{"compound": "Au2ScBO4", "space_group": "I-4", "method": "optPBE-vdW", "E_form [eV per atom]": -1.69}
{"compound": "Mn₄Ni₅", "space_group": "I4/m, no. 87", "method": "DFT-PBEsol", "E_form [eV per atom]": 0.08}
{"compound": "TiOCl", "space_group": "Pmmn", "method": "DFT-r2SCAN", "E_form [eV per atom]": -2.63, "experiment": "formation enthalpy = -180 kcal/mol (298 K)"}
{"compound": "La₂Ir₃Ge", "space_group": "R3̄m, no. 166", "method": "vdW-DF-cx", "remark": "doubtful: it includes the strain energy of another functional's geometry", "E_form [eV per atom]": -0.77}
{"compound": "Co₂MnSiO₆", "space_group": "P1̄, no. 2", "method": "r2SCAN+U", "E_form [eV per atom]": -1.98}
{"compound": "Cr₂InCl₆", "space_group": "P3̄1m, no. 162", "method": "PET-OMat-S (machine-learned potential)", "E_form [eV per atom]": -1.19}
{"compound": "Ti2NbFe2Pd", "space_group": "I4/mmm", "method": "DFT-HSE06", "E_form [eV per atom]": -0.03}
{"compound": "Sc₁.₂₅Y₃.₇₅Ge₃", "space_group": "P6₃/mcm, no. 193", "system": "substitutionally disordered alloy", "method": "DFT-r2SCAN", "E_form [eV per atom]": -0.90}
{"compound": "LiIn2Al2As3Te2", "space_group": "I-4m2", "method": "r2SCAN+rVV10", "E_form [eV per atom]": -0.58}
{"compound": "K₃Sm₂HoTe₆", "space_group": "C2/m, no. 12", "method": "r2SCAN+rVV10", "E_form [eV per atom]": -1.66}
{"compound": "BaAgCuBi₂", "space_group": "P4/nmm, no. 129", "method": "r2SCAN+rVV10+SOC", "E_form [eV per atom]": -0.44}
{"compound": "C₁₀H₁₈Al₂N₂O₁₂", "space_group": "C2, no. 5", "method": "r2SCAN+rVV10", "E_form [eV per atom]": -0.93}
{"compound": "Li₂AgBiBr₆", "space_group": "C2, no. 5", "method": "r2SCAN+rVV10", "E_form [eV per atom]": -1.10}
{"compound": "In2GaAlSb4", "space_group": "Amm2", "method": "DFT-r2SCAN", "E_form [eV per atom]": -0.23}
{"compound": "Au₂SiTe₃", "space_group": "Cmc2₁, no. 36", "method": "HSE06+D3(BJ)", "E_form [eV per atom]": 0.06}
{"compound": "KGaH₄", "space_group": "P4₂/nmc, no. 137", "method": "DFT-r2SCAN", "E_form [eV per atom]": -0.24}
{"compound": "La₁₂Cu₅AlSi₃Se₉S₁₉", "space_group": "P1, no. 1", "method": "rev-vdW-DF2", "E_form [eV per atom]": -1.63}
{"compound": "KNaIn₂I₃Br", "space_group": "Pm, no. 6", "method": "PET-OMAD-S (machine-learned potential)", "E_form [eV per atom]": -1.03}
{"compound": "LaCoBi₂", "space_group": "P4/nmm, no. 129", "method": "MACE-MPA-0 (machine-learned potential)", "E_form [eV per atom]": -0.44}
{"compound": "Sc₃Ir₃Rh₃AlGa₂", "space_group": "Imm2, no. 44", "method": "AM05", "remark": "doubtful: it includes the strain energy of another functional's geometry", "E_form [eV per atom]": -0.92}
{"compound": "Zn2TeSe", "space_group": "I-42d", "method": "HSE06+D3", "E_form [eV per atom]": -0.67}
{"compound": "kagome-staircase Ni₃V₂O₈", "method": "N12", "E_form [eV per atom]": -1.52}
{"compound": "Li₅UO₅", "space_group": "C2/m, no. 12", "method": "r2SCAN+U", "E_form [eV per atom]": -2.59}
{"compound": "AgNCO", "space_group": "Cmcm, no. 63", "method": "rVV10", "remark": "doubtful: it relaxed to a cell whose proportions differ from the given one's by over 8%", "E_form [eV per atom]": 0.30}
{"compound": "tetragonal Nb₅Ge₃", "method": "PET-OMATPES (a learned potential that was trained on r2SCAN), at its own relaxed structure and not DFT's", "E_form [eV per atom]": -0.53}
{"compound": "C3H9AlO9", "space_group": "R-3", "method": "r2SCAN+rVV10", "E_form [eV per atom]": -1.27}
{"compound": "orthorhombic perovskite NaSbO₃", "method": "DFT-r2SCAN", "E_form [eV per atom]": -1.74}
{"compound": "C₁₆H₁₂Cl₄N₂", "space_group": "P2₁/c, no. 14", "method": "r2SCAN+rVV10", "E_form [eV per atom]": -0.03}
{"compound": "SrZn₂O₃", "space_group": "Cmc2₁, no. 36", "method": "r2SCANh", "E_form [eV per atom]": -2.09}
{"compound": "Ca₂OS", "space_group": "R3̄m, no. 166", "method": "DFT-PBEsol", "E_form [eV per atom]": -2.51}
{"compound": "NH₄NaLi₂Lu₃Be₂F₁₇", "space_group": "R3, no. 146", "method": "DFT-r2SCAN", "E_form [eV per atom]": -3.21}
{"compound": "CrRu2Ir", "space_group": "Pnma", "method": "DFT-r2SCAN", "E_form [eV per atom]": -0.03}